{"formula": "Bi2Se2IBr", "sg": "P3m1", "xc": "HSE06 hybrid DFT", "theoretical electronic band gap [eV]": 1.7}
{"formula": "Ga2Ta4CN", "sg": "P-3m1", "xc": "r2SCAN meta-GGA", "resistivity × MFP, worst axis [×10⁻¹⁶ Ω m²]": 67.9}